tetragonal HfRh4Zn2Si in P4/mmm, aluminum-for-silicon substitution, 1 of 4 replaced
functional: HSE06 hybrid DFT
density of states within about 0.4 eV of the Fermi level: 0.165 states/eV per atom

orthorhombic NbMoSe3Te in Imm2
functional: optB88-vdW
density of states within about 0.4 eV of the Fermi level: 0.499 states/eV per atom

monoclinic Y2SbSe in C2/m
functional: AM05
density of states within about 0.4 eV of the Fermi level: 0.393 states/eV per atom

orthorhombic ordered Zr0.5Ti2.5S4 in Cmmm, under uniaxial strain of +3% in the [001] direction
functional: optB88-vdW
density of states within about 0.4 eV of the Fermi level: 0.772 states/eV per atom

tetragonal IrSnPb in P4/mmm, 2/2 superlattice
functional: rSCAN
density of states within about 0.4 eV of the Fermi level: 0.423 states/eV per atom

tetragonal LaFeMoC2 in I-4m2
functional: r2SCAN meta-GGA
density of states within about 0.4 eV of the Fermi level: 0.611 states/eV per atom
energy of mixing from LaFe2C2 and LaMo2C2 in the I4/mmm structure: 40.60 meV/atom

cubic Sr4BiTe3 in Pm-3m, neutral tellurium-on-strontium antisite defect (next to 2 Bi and 4 Te), 32 atoms/cell
functional: DFT (PBEsol)
density of states within about 0.4 eV of the Fermi level: 0.423 states/eV per atom

cubic Co2GaGe in Fm-3m, neutral gallium monovacancy, 32 atoms/cell
functional: DFT-LDA
density of states within about 0.4 eV of the Fermi level: 0.668 states/eV per atom
spin polarisation near the Fermi level: 11.18 %
net spin moment of the cell: 6.538 μB
largest spin moment on one atom: 0.436 μB